Calculated properties

## SrMn₂H₆ (I4₁md)
DFT-r2SCAN results
volume of the conventional unit cell: 364.3 Å³
number of atoms in the cell: 36
volume per atom: 10.12 Å³

## MgZn₅Te₆ (P3m1)
DFT-r2SCAN results
unit-cell volume: 353.0 Å³
number of formula units Z: 1
volume per atom: 29.42 Å³

## Ba₅Ti₄MoO₁₅ (Cmmm)
DFT-r2SCAN results
unit-cell volume (50 atoms): 643.0 Å³

## MgSnAs₂ (R3m)
PBE+D3(BJ) results
unit-cell volume (hexagonal axes): 329.2 Å³
number of atoms in the cell: 12

## Ga₂AlAs₃ (C222₁)
SevenNet-0 (machine-learned potential) results
volume of the unit cell (24 atoms): 568.7 Å³

## FeCu₅Pt₂ (I4/mmm)
BEEF-vdW results
remark: not the ground state
unit cell volume: 213.0 Å³
number of formula units Z: 2
volume per atom: 13.31 Å³

## InSc₃O₆ (R-3)
DFT-PBEsol results
conventional cell volume (hexagonal axes, 60 atoms): 713.5 Å³
volume per atom: 11.89 Å³

## Nb₂VCr₂₁ (C2/m)
DFT-PBEsol results
unit cell volume: 563.9 Å³
number of atoms in the cell: 48

## Ca₂AgZn (Amm2)
PET-MAD-S 1.6 (machine-learned potential) results
cell volume V: 212.6 Å³
number of atoms in the cell: 8
volume per atom: 26.57 Å³

## Ho3Ga4 (Immm)
r2SCAN+rVV10 results
unit-cell volume (14 atoms): 305.3 Å³

## ZnBiCl (Cmcm)
r2SCAN+D3(BJ)-ATM results
unit-cell volume: 338.0 Å³
number of formula units Z: 4

## Ruddlesden–Popper Li₂SrNb₂O₇ (I4/mmm)
DFT-PBEsol results
unit cell volume: 280.3 Å³
number of atoms in the cell: 24
volume per atom: 11.68 Å³

## In₂ZrBr₆ (R-3)
optB88-vdW results
cell volume V (hexagonal axes): 873.5 Å³
number of atoms in the cell: 27
volume per atom: 32.35 Å³

## CdTe (P6₃/mmc)
DFT-PBEsol results
unit cell volume: 109.7 Å³
number of atoms in the cell: 4

## NbAlN (P4/nmm)
PET-MAD-S 1.6 (machine-learned potential) results
cell volume (Z = 2): 79.28 Å³

## TiMnIr₈ (P4/m)
DFT-PBEsol results
cell volume V (Z = 1): 138.7 Å³

## RbKAuAs (Ama2)
OFR2 results
unit cell volume (Z = 4): 482.5 Å³
volume per atom: 30.16 Å³

## rock-salt EuSe (Fm-3m)
DFT-HSE06 results
unit cell volume: 239.8 Å³
number of formula units Z: 4
volume per atom: 29.98 Å³

## WTa3Se8 (P-6m2)
r2SCAN+rVV10 results
unit cell volume: 264.3 Å³
number of atoms in the cell: 12

## Ta4WC5 (R-3m)
DFT-PBE results
unit cell volume (hexagonal axes): 331.5 Å³
number of formula units Z: 3

## RhH (P4₂/mmc)
DFT-PBEsol results
unit cell volume: 34.40 Å³
number of atoms in the cell: 4

## KNbSe₃ (Pm-3m)
PET-OMat-S (machine-learned potential) results
cell volume: 135.7 Å³
number of formula units Z: 1

## demicheleite-(Br) (BiSBr) (Pnma)
PET-OMat-S+D3(BJ) (machine-learned potential) results
volume of the conventional unit cell: 322.1 Å³
number of formula units Z: 4

## Na₂GeTeO₆ (R3)
DFT-r2SCAN results
conventional cell volume (hexagonal axes, Z = 3): 359.4 Å³